DFT results

1. orthorhombic Al4GaP3Se3 (space group Pmm2): rSCAN unit cell volume 247.2 Å³, number of atoms in the cell 11, volume per atom 22.47 Å³
2. trigonal RhTiRuO6 (space group P-31c): DFT-r2SCAN unit cell volume 183.8 Å³, number of formula units Z 2
3. rhombohedral LiB3 (space group R-3m): DFT-r2SCAN unit cell volume (hexagonal axes) 216.2 Å³, number of formula units Z 6
4. monoclinic Zr2VN3 (space group C2/m): MACE-MPA-0 (machine-learned potential) unit cell volume 136.5 Å³, number of formula units Z 2
5. BaSrHf2O6 (space group P4/mmm): PET-OMAD-S (machine-learned potential) unit cell volume 140.3 Å³, number of atoms in the cell 10, volume per atom 14.03 Å³
6. rhombohedral lanthanum scandate (LaScO3) (space group R-3c): DFT-r2SCAN unit cell volume (hexagonal axes) 398.8 Å³, number of formula units Z 6, volume per atom 13.29 Å³
7. monoclinic CuZn2O3 (space group Cm): SevenNet-0 (machine-learned potential) unit cell volume (Z = 4) 292.6 Å³
8. orthorhombic GaAlNSb (space group Pmm2): DFT-PBEsol unit cell volume (Z = 1) 72.97 Å³
9. tetragonal ScTe4 (space group P4/mcc): DFT-PBEsol unit cell volume 301.8 Å³, number of formula units Z 2, volume per atom 30.18 Å³
10. hexagonal La2AuHgSi2 (space group P-6m2): SevenNet-0 (machine-learned potential) unit cell volume 147.3 Å³, number of atoms in the cell 6
11. rhombohedral Co2AuSn4 (space group R-3m): PET-OMat-S (machine-learned potential) unit cell volume (hexagonal axes, Z = 3) 418.6 Å³
12. orthorhombic CaCu2 (space group Imma): DFT-r2SCAN unit cell volume (12 atoms) 218.2 Å³
13. triclinic AuSbF8 (space group P-1): r2SCAN+D4 unit cell volume (20 atoms) 299.2 Å³, volume per atom 14.96 Å³
14. hexagonal TiNbAlC (space group P6_3mc): DFT-PBEsol unit cell volume 111.4 Å³, number of atoms in the cell 8
15. TbPO4 (space group I41/amd): B3LYP unit cell volume (24 atoms) 297.4 Å³
16. tetragonal MgInSiN3 (space group P4_2nm): DFT-r2SCAN unit cell volume 302.9 Å³, number of formula units Z 4
17. monoclinic Mg2Al (space group P2_1/m): DFT-PBEsol unit cell volume 123.0 Å³, number of formula units Z 2, volume per atom 20.51 Å³
18. monoclinic tetrafluoromethane (CF4) (space group C2/c): r2SCAN+rVV10 unit cell volume 236.8 Å³, number of atoms in the cell 20, volume per atom 11.84 Å³
19. monoclinic AuScCl4 (space group C2/c): r2SCAN+rVV10 unit cell volume (Z = 4) 632.6 Å³
20. tetragonal NbPd (space group P4/mmm): DFT (LDA) unit cell volume 30.84 Å³, number of atoms in the cell 2
21. orthorhombic Zr2Ni2Cu (space group Immm): DFT-r2SCAN unit cell volume 154.3 Å³, number of atoms in the cell 10
22. monoclinic Y2VO5 (space group C2/c): r2SCAN+U unit cell volume 898.6 Å³, number of atoms in the cell 64
23. HfSn3Se8 (space group I-42m): DFT-PBE unit cell volume (Z = 2) 640.9 Å³
24. monoclinic Sc6As2PSb3 (space group C2/m): HSEsol+SOC unit cell volume 522.6 Å³, number of formula units Z 2